DFT results

According to hybrid DFT (HSE06), NaAgSnBr6 (P312) has a computed minimum direct band gap of 2.06 eV, a computed band gap with SOC of 1.75 eV and a computed minimum vertical band gap in the presence of SOC of 2.00 eV.
At the DFT (r2SCAN) level, SrHfO3 (strontium hafnate) (No. 127) shows a static dielectric constant ε_0 of 59.4. Experimentally, SrHfO3 (Pnma) has a static permittivity of 28 (single crystal).
At the r2SCAN+rVV10 level, a (1 1 0)-oriented Hg3Bi4Sb2 surface (No. 12) shows a WF of 4.14 eV.
According to DFT (r2SCAN), Sc3NiB7 (No. 63) has a σ_abs/V for a small spherical nanoparticle in water at λ = 400–700 nm of 15 μm²/μm³ and a σ_abs/V for a small spherical nanoparticle in water at λ = 700–1350 nm of 8.5 μm²/μm³.
According to r2SCAN+rVV10, R3m BaTiO3(11-20) on Fd-3m Y2Ti2O7(110) has a work of interfacial separation of 1.31 J/m2, a d_min (film–substrate) of 1.80 Å and an interface dipole of 0.219 eV.
At the PBEsol on HSE06 bands + spin-orbit coupling level, hole transport in orthorhombic antimony selenide shows a drift mobility μ_a along a at T = 300 K of 2.6 cm²/Vs, a drift mobility along the b axis at 300 K of 17 cm²/Vs and a drift mobility μ_c along c at T = 300 K of 25 cm²/Vs.
According to DFT (r2SCAN), infinite-layer GdNiO2 has a N(E) within ~0.2 eV of E_F of 0.119 states/eV per atom, a near-E_F spin polarization of 71.89 % and a highest spin moment of any atom of 6.757 μ_B.
At the DFT (r2SCAN) level, Rh2MnGa (No. 123) shows a magnetization M of 0.00 μB/atom.
At the r2SCAN+rVV10 level, amorphous Hf63Ti27Ta10 oxide (remark: a learned potential made the glass) shows a mean Born effective charge (BEC) on hafnium atoms of 5.17 e, a mean Born effective charge (BEC) on oxygen atoms of -2.52 e, a mean Born effective charge (BEC) on tantalum atoms of 6.07 e and a mean Born effective charge (BEC) on titanium atoms of 4.87 e.
At the DFT (r2SCAN) level, BaSbBiO6 (P312) shows a lowest optical-branch frequency at the BZ center (negative for an imaginary mode) of 88.61 cm⁻¹, an average electronic part of the relative permittivity of 3.632, a directionally averaged long-wavelength refractive index of 1.906 and a n_e − n_o of -0.229.
At the hybrid DFT (HSE06) level, RuIr7 (No. 225) shows a ν (Hill average) of 0.213, a polycrystalline longitudinal sound velocity of 5.952 km s⁻¹, a polycrystalline transverse sound velocity of 3.595 km s⁻¹ and a θ_D^el of 492.2 K.
According to DFT (r2SCAN), MgPt(BO3)2 (R-3) has a Mg-site V_zz of -0.72 ×10²¹ V/m², an EFG asymmetry parameter η at the Mg site of 0.00, a modulus of the magnesium nuclear quadrupole coupling e²Qq/h of 3.46 MHz, a highest Mg NQR frequency of 1.04 MHz, a B-site V_zz of 2.77 ×10²¹ V/m² and an EFG asymmetry parameter η at the B site of 0.00.
At the DFT (r2SCAN) level, Ca3PdSn5 (P-62m) shows an incompressibility of 53 GPa.
According to DFT (r2SCAN), Cu3Al (No. 71) has a plasma energy ħω_p of 8.58 eV, a root-mean-square Fermi velocity of 10.6 ×10⁵ m/s, an interconnect figure of merit ρλ of 7.40 ×10⁻¹⁶ Ω m², a minimum plasma frequency of 8.16 eV, a maximum plasma energy ħω_p of 8.83 eV and a resistivity × MFP along the best axis of 7.20 ×10⁻¹⁶ Ω m².
According to r2SCAN + spin-orbit coupling, conduction-band electrons in La3CuGeS7 (No. 173) has a maximum power factor divided by relaxation time at 300 K of 11 ×10¹⁰ W/(m K² s), a maximum power factor divided by relaxation time at 600 K of 23 ×10¹⁰ W/(m K² s) and a maximum power factor divided by relaxation time at 900 K of 26 ×10¹⁰ W/(m K² s).
According to DFT (r2SCAN), Sc3IrGa2 (No. 123) has a Ga 4p orbital occupancy per atom of 2.4 and a centre of gravity of the occupied Ga 4p states with respect to the Fermi energy of -2.70 eV.
According to r2SCAN+SOC, a neutral hydrogen interstitial in Y3Ir2In4 (No. 174) (simulation box of 27 atoms) has a N(E) within ~0.4 eV of E_F of 0.515 states/eV per atom.
According to DFT (r2SCAN), Ti7NiC5 (No. 63) has a Ni-site V_zz of -7.62 ×10²¹ V/m², an EFG asymmetry parameter η at the Ni site of 0.07, a modulus of the nickel nuclear quadrupole coupling e²Qq/h of 29.8 MHz and a highest Ni NQR frequency of 14.9 MHz.
At the r2SCAN+rVV10 level, amorphous C51H29Si15O5 at 2.197 g/cm³ (remark: a learned potential made the glass; this method failed its lab check; its conductivities tend to be low) shows a 100 K thermal conductivity by the Allen-Feldman (AF) method of 0.391 W/(m·K), a 150 K thermal conductivity by the Allen-Feldman (AF) method of 0.593 W/(m·K), a 200 K thermal conductivity by the Allen-Feldman (AF) method of 0.746 W/(m·K), a 250 K thermal conductivity by the Allen-Feldman (AF) method of 0.862 W/(m·K), a 400 K thermal conductivity by the Allen-Feldman (AF) method of 1.07 W/(m·K) and a 500 K thermal conductivity by the Allen-Feldman (AF) method of 1.15 W/(m·K).
At the r2SCAN+rVV10 level, Ba4PbS5 (I4) shows a Ba 5p orbital occupancy per atom of 6.0, a band center ε_5p − E_VBM of occupied Ba states of -11.72 eV, a Pb 6s orbital occupancy per atom of 1.9, a band center ε_6s − E_VBM of occupied Pb states of -6.44 eV, a Pb 6p orbital occupancy per atom of 1.6 and a S 3p orbital occupancy per atom of 5.3.
At the DFT (PBEsol) level, Pb2Cd4SSe5 (No. 156) shows an orientationally averaged effective hole mass (harmonic average) of 1.010 m0.
At the r2SCAN+rVV10 level, Ge3AsP2 (No. 12) shows a monolayer thickness excluding van der Waals radii of 4.83 Å, an interlayer d-spacing of the bulk of 6.72 Å and a shortest interlayer contact of 3.49 Å.
At the r2SCAN+rVV10 level, CH4FrN3 (Pnma) shows a m*_DOS (electrons) of 0.74 m0, an effective conduction band density of states (300 K) of 1.6e+19 per cm³, an energy offset of the second conduction band from the first of 0.43 eV, a hole eff. mass of 3.1 m0, a hole DOS effective mass of 4.5 m0 and an effective density of states in the valence band at 300 K of 2.4e+20 per cm³.
According to DFT (PBEsol), CrPd4Au3 (No. 139) (AFM stacking of FM (101) layers) has a crystal density of 14.52 g/cm3 and an average distance from each atom to its closest neighbor of 2.742 Å.